Calculated properties

Task: estimate the r2SCAN result for cubic Sr2CoPd6 (311) (Fm-3m).
Answer: work function φ 3.72 eV

Q: What does r2SCAN give for rhombohedral Sc2Co3Ir (10-11) (R-3m) (outermost layer half a plane of Co, subsurface Sc)?
A: The work function φ is 3.09 eV.